Formula & Symmetry & Theory & Phonon contribution to the entropy (T = 50 K) [J/(mol K)] & Phonon contribution to the entropy (T = 100 K) [J/(mol K)] & Phonon contribution to the entropy (T = 200 K) [J/(mol K)] & Phonon contribution to the entropy (T = 298 K) [J/(mol K)] & Phonon contribution to the entropy (T = 600 K) [J/(mol K)] & Phonon contribution to the entropy (T = 1000 K) [J/(mol K)] & lab value \\
\hline
monoclinic VScCa2O6 & #14 & r2SCAN & 8 & 40 & 120 & 191 & 343 & 465 & - \\
rhombohedral VCr3Mg2S8 & #166 & r2SCAN & 17 & 77 & 220 & 335 & 563 & 736 & - \\
Bi2O2(C4O4) & C2/m & r²SCAN+rVV10 & 32 & 86 & 175 & 245 & 400 & 534 & - \\
Sr2Sn(OH)8 & P21/c & r2SCAN & 21 & 78 & 196 & 294 & 521 & 714 & - \\
rhombohedral Al4CdSb4S & #160 & r²SCAN+rVV10 & 53 & 128 & 249 & 336 & 501 & 627 & - \\
trigonal RuNiAgF6 & #163 & r²SCAN+U & 28.8 & 78.3 & 171.0 & 242.1 & 386.1 & 497.7 & - \\
hexagonal Cu4Zr3Si2 & #189 & r2SCAN & 16.2 & 72.9 & 181.8 & 261.0 & 410.4 & 522.9 & - \\
orthorhombic Mn2AcSr3O8 & #38 & r²SCAN+U & 21 & 81 & 213 & 321 & 543 & 715 & - \\
CaAu2F8 & I422 & r2SCAN & 35 & 99 & 211 & 297 & 471 & 606 & - \\
monoclinic Fe(NH3)2C2O4 & #15 & r²SCAN+U+rVV10 & 21 & 63 & 144 & 210 & 363 & 504 & - \\
rhombohedral CdHgTe2 & #160 & r²SCAN+rVV10 & 53.6 & 103.6 & 166.4 & 204.8 & 273.6 & 324.4 & - \\
LiBrO4·3H2O & P63mc & r²SCAN+rVV10 & 21 & 66 & 159 & 237 & 414 & 566 & - \\
monoclinic Fe3MnTe4 & #8 & r2SCAN & 55.2 & 132.8 & 248.0 & 322.4 & 459.2 & 560.0 & - \\
rhombohedral CuSb3P6O24 & #146 & r2SCAN & 31 & 122 & 333 & 524 & 969 & 1360 & - \\
orthorhombic KVH2P2O6 & #36 & r²SCAN+U & 18 & 59 & 139 & 204 & 353 & 485 & - \\
monoclinic TeS2 & #5 & r²SCAN+rVV10 & 19.2 & 44.4 & 82.5 & 108.9 & 159.0 & 196.5 & - \\
AuIr5S8 & F-43m & r2SCAN & 45 & 126 & 280 & 396 & 626 & 799 & - \\
rhombohedral RhF3 & #167 & r2SCAN & 4.4 & 18.0 & 50.8 & 79.2 & 140.0 & 189.2 & - \\
Zn(OH)2 & P212121 & r2SCAN & 7.0 & 22.0 & 50.5 & 74.5 & 131.5 & 182.0 & standard entropy = 81.2 J/(mol K) (single crystal, 298 K) \\
orthorhombic CoVB3 & #63 & r2SCAN & 0.5 & 7.0 & 32.0 & 58.5 & 125.5 & 183.5 & - \\
tetragonal RuAgO4 & #88 & r2SCAN & 22.2 & 58.8 & 118.8 & 162.6 & 253.8 & 326.4 & - \\
monoclinic AuLiF4 & #15 & r2SCAN & 18.6 & 48.6 & 105.6 & 151.2 & 244.8 & 318.6 & - \\
monoclinic C6H8N2 & #14 & r²SCAN+rVV10 & 19 & 51 & 106 & 152 & 280 & 418 & - \\
monoclinic SrO2 & #15 & r2SCAN & 5.1 & 20.4 & 51.3 & 74.7 & 121.5 & 158.4 & SrO2 (I4/mmm): standard entropy = 59 J/(mol K) (298 K) \\
GaAlTe2 & P-6m2 & r²SCAN+rVV10 & 27.2 & 63.2 & 116.8 & 152.8 & 220.0 & 270.4 & - \\
AlSiP & P3m1 & r2SCAN & 2.7 & 12.6 & 37.8 & 59.7 & 106.2 & 143.4 & - \\
Li(NH3)B3H8 & Cc & r²SCAN+rVV10 & 21 & 58 & 120 & 174 & 314 & 453 & - \\
monoclinic Zr3Sr2O8 & #12 & r2SCAN & 18 & 68 & 177 & 269 & 468 & 628 & - \\
monoclinic Ru2MgSr6O12 & #12 & r2SCAN & 34 & 130 & 328 & 485 & 811 & 1069 & - \\
orthorhombic V10SrO15 & #64 & r²SCAN+U & 26 & 91 & 270 & 442 & 829 & 1144 & - \\
NZP-type RbHf2P3O12 & - & r2SCAN & 38 & 110 & 241 & 349 & 594 & 803 & - \\
monoclinic VMgLa2O6 & #14 & r²SCAN+U & 14 & 51 & 134 & 206 & 358 & 481 & - \\